DFT results

r²SCAN+rVV10 gives Cs3Fe2S4 (Pnma) a m_e*[100] of 16 m_e. r2SCAN predicts that ZrTiTe (Pnma) has a Zr 4d PDOS per atom integrated over occupied states of 3.4, an occupied Zr 4d band centre relative to E_F of -2.27 eV, a Ti 3d PDOS per atom integrated over occupied states of 3.2, an occupied Ti 3d band centre relative to E_F of -1.51 eV, a Te 5s PDOS per atom integrated over occupied states of 1.6 and an occupied Te 5s band centre relative to E_F of -13.46 eV. PBE0 predicts that Ga on Ge's site next to Si on Ge's site in rutile GeO2 (P42/mnm) has a donor level (+1/0) above E_v of 0.41 eV and an acceptor level (0/-1) above E_v of 0.73 eV. r2SCAN gives Y2RuInC (P4/mmm) an absorption cross section per particle volume (C_abs/V) for a small sphere immersed in water, 400 to 700 nm of 14 μm²/μm³ and an absorption cross section per particle volume (C_abs/V) for a small sphere immersed in water, 700 to 1350 nm of 6.8 μm²/μm³. r2SCAN predicts that CaCu3O(PO4)3 (P21/m) has a closest P–O contact distance of 1.51 angstrom, a closest Cu–O contact distance of 1.88 angstrom and a closest Ca–O contact distance of 2.39 angstrom. r²SCAN+rVV10 gives La4Bi3N2 (C2/m) a C11 of 55.6 GPa, a C12 of 47.1 GPa, a C13 of 22.6 GPa, a C22 of 65.3 GPa, a C23 of 24.3 GPa and a C33 of 53.1 GPa. r2SCAN gives Mo5Pt3 (Cmmm) a shear modulus G of 133 GPa, a Young's modulus E of 345 GPa, a Poisson's ratio of 0.30, a calculated density of 14.5 g cm⁻³, a bulk modulus (K) of 288 GPa and a universal anisotropic index of 1.4. LDA gives a (001) film of CaRuO3 (about 8 Å thick, with Se for the outermost O) (remark: doubtful) an electron work function of 4.66 eV. HSE06 gives Ba3Si6O12N2 (P-3) a theoretical minimum vertical gap between the valence and conduction bands of 6.58 eV, a calculated density of 4.15 g cm⁻³ and a formation energy ΔE_cp relative to the most competing phases of -6 meV/atom. r2SCAN predicts that Sr3NiC4 (C2/m) has a V_zz(Ni) of -4.90 ×10²¹ V/m², an EFG asymmetry parameter η at the Ni site of 0.13, a magnitude of the Ni quadrupole coupling constant of 19.2 MHz and a highest NQR transition frequency for Ni of 9.62 MHz. r2SCAN predicts that stannite Ag2ZnSiSe4 (I-42m) (-1.5% (001) biaxial strain) has an elastic strain energy of 2.251 meV/atom and an average in-plane stress (tensile positive) of -0.990 GPa. r²SCAN+rVV10 predicts that ZrSe2S (P21/m) has a C44 of 19.2 GPa, a C55 of 9.5 GPa, a C66 of 19.6 GPa, a C15 of -0.4 GPa, a C25 of 0.1 GPa and a C35 of 0.8 GPa. r²SCAN with HSE06 band edges gives S vacancy in Cu2BeSiS4 (I-42m) a no. of unpaired electrons for defect charge +2 of 0.00, a no. of unpaired electrons for defect charge 0 of 0.00, a no. of unpaired electrons for defect charge -1 of 1 and a no. of unpaired electrons for defect charge -2 of 0.00. LDA gives TiTa2VSi8 (C2) a mean density of states in a window of roughly ±0.4 eV centred on E_F of 0.474 states/eV per atom. r2SCAN predicts that Y3NiIn2Ga3 (P-62m) has a V_zz(Y) of -3.69 ×10²¹ V/m², an EFG asymmetry parameter η at the Y site of 0.07, a V_zz(Ni) of 2.58 ×10²¹ V/m², an EFG asymmetry parameter η at the Ni site of 0.00, a magnitude of the Ni quadrupole coupling constant of 10.1 MHz and a highest NQR transition frequency for Ni of 5.05 MHz. r²SCAN+rVV10, against HSE06's band edges predicts that an interstitial H atom in Mg2Sb4SiI8 (P3m1) has a formation energy of interstitial H⁺ with the Fermi level at the valence band maximum of 1.35 eV.